* HfMoGe4 in C2/m: HSE06 unit cell volume (Z = 2) 195.6 Å³